[DFT-r2SCAN] Sc2Hf3ZrN6 (space group #12) (remark: metallic, and in good metals electrons carry most of the heat): Pugh's ductility index (B/G) = 1.40, longitudinal elastic wave velocity (vl) = 7.20 km s⁻¹, transverse sound velocity = 4.36 km s⁻¹, average acoustic velocity = 4.81 km s⁻¹, Debye temperature (ΘD) = 634 K, minimum lattice thermal conductivity = 1.7 W/m-K
[DFT-r2SCAN] Li3Mg2NbO6 (space group #70): energy above hull (E_hull) = 0.0 meV/atom, cohesion energy = 5.38 eV/atom, ρ = 3.87 g/cc